* Rb3SiS3 (C2/m): r²SCAN+rVV10 shifted to the HSE06 gap refractive index at 589 nm at 45° to the c axis 1.96, n(589 nm) at 20° from the a axis 1.99, b-axis refractive index at 589 nm 2.00
* La4Co4Ga (C2/m): r²SCAN (remark: metallic, and in good metals electrons carry most of the heat) ratio of bulk modulus to shear modulus 3.84, longitudinal sound velocity 3.19 km s⁻¹, transverse elastic wave velocity vt 1.40 km s⁻¹, average sound velocity 1.58 km s⁻¹, Debye temperature θD 168 K, minimum lattice thermal conductivity κ_min 0.42 W/(m K)